Calculated properties

Crystal  Symmetry  Theory  Volume-specific absorption cross-section σ_abs/V of a small sphere in H₂O (400–700 nm) [μm²/μm³]  Volume-specific absorption cross-section σ_abs/V of a small sphere in H₂O (700–1350 nm) [μm²/μm³]
Ti2CrIr2AgAl2  P-4m2  r2SCAN  11  4.4